Task: estimate the HSE06+SOC result for holes in CaZnSbF in P4/nmm.
Answer: Seebeck coefficient (1e+18 cm⁻³ doping, 600 K) 620 uV/K, Seebeck coefficient (1e+19 cm⁻³ doping, 600 K) 426 uV/K, Seebeck coefficient (1e+20 cm⁻³ doping, 600 K) 252 uV/K and Seebeck coefficient (1e+21 cm⁻³ doping, 600 K) 94 uV/K

Task: estimate the r2SCAN+SOC result for electrons in MgHg<sub>2</sub>CdS<sub>4</sub> in I-42m, no. 121.
Answer: Seebeck coefficient (1e+18 cm⁻³ doping, 600 K) -344 uV/K, Seebeck coefficient (1e+19 cm⁻³ doping, 600 K) -163 uV/K and Seebeck coefficient (1e+20 cm⁻³ doping, 600 K) -53 uV/K

Q: What does r2SCAN+SOC give for holes in YCu<sub>2</sub>InO<sub>4</sub> in P-3m1, no. 164 (remark: The undoped crystal's own electrons and holes change the coefficient by 10 μV/K or more up to 10¹⁸ per cm³ at 600 K and up to 10¹⁹ at 900 K, and the second set's often at heavier doping and lower temperature too. Those values, of which some even have their sign reversed, hang on the gap, and on giving electrons and holes the same relaxation time. r2SCAN usually makes a gap too narrow. HSE06 gives these bands a gap of 1.89 eV)?
A: The Seebeck coefficient (1e+18 cm⁻³ doping, 600 K) is 832 uV/K, the Seebeck coefficient (1e+19 cm⁻³ doping, 600 K) is 659 uV/K, the Seebeck coefficient (1e+20 cm⁻³ doping, 600 K) is 461 uV/K and the Seebeck coefficient (1e+21 cm⁻³ doping, 600 K) is 261 uV/K.

Task: estimate the r2SCAN+SOC result for holes in Ba<sub>5</sub>Ta<sub>2</sub>O<sub>9</sub>(O<sub>2</sub>) in C2/c, no. 15.
Answer: Seebeck coefficient (1e+18 cm⁻³ doping, 600 K) 708 uV/K, Seebeck coefficient (1e+19 cm⁻³ doping, 600 K) 509 uV/K, Seebeck coefficient (1e+20 cm⁻³ doping, 600 K) 310 uV/K and Seebeck coefficient (1e+21 cm⁻³ doping, 600 K) 107 uV/K

Task: estimate the r2SCAN+SOC result for electrons in NH<sub>4</sub>GaF<sub>4</sub> in I4/mcm, no. 140.
Answer: Seebeck coefficient (1e+18 cm⁻³ doping, 600 K) -500 uV/K, Seebeck coefficient (1e+19 cm⁻³ doping, 600 K) -304 uV/K and Seebeck coefficient (1e+20 cm⁻³ doping, 600 K) -128 uV/K

Q: What does r2SCAN+SOC give for electrons in Ba<sub>2</sub>BiSbS<sub>5</sub> in Cmc2<sub>1</sub>, no. 36 (remark: The undoped crystal's own electrons and holes change the coefficient by 10 μV/K or more up to 10¹⁹ per cm³ at 300 K, up to 10²⁰ at 600 K and up to 10²⁰ at 900 K, and the second set's often at heavier doping and lower temperature too. Those values, of which some even have their sign reversed, hang on the gap, and on giving electrons and holes the same relaxation time. r2SCAN can close a real gap. HSE06 gives these bands a gap of 0.22 eV)?
A: The Seebeck coefficient (1e+18 cm⁻³ doping, 600 K) is 25 uV/K, the Seebeck coefficient (1e+19 cm⁻³ doping, 600 K) is 12 uV/K, the Seebeck coefficient (1e+20 cm⁻³ doping, 600 K) is -78 uV/K and the Seebeck coefficient (1e+21 cm⁻³ doping, 600 K) is -61 uV/K.

Task: estimate the r2SCAN+SOC result for holes in Y<sub>2</sub>Hf<sub>2</sub>O<sub>7</sub> pyrochlore.
Answer: Seebeck coefficient (1e+18 cm⁻³ doping, 600 K) 745 uV/K, Seebeck coefficient (1e+19 cm⁻³ doping, 600 K) 547 uV/K, Seebeck coefficient (1e+20 cm⁻³ doping, 600 K) 353 uV/K and Seebeck coefficient (1e+21 cm⁻³ doping, 600 K) 180 uV/K

Q: What does HSE06+SOC give for electrons in MgHfNi<sub>2</sub>Bi<sub>2</sub> in I-42d, no. 122?
A: The Seebeck coefficient (1e+18 cm⁻³ doping, 600 K) is 10 uV/K, the Seebeck coefficient (1e+19 cm⁻³ doping, 600 K) is -251 uV/K, the Seebeck coefficient (1e+20 cm⁻³ doping, 600 K) is -292 uV/K and the Seebeck coefficient (1e+21 cm⁻³ doping, 600 K) is -119 uV/K.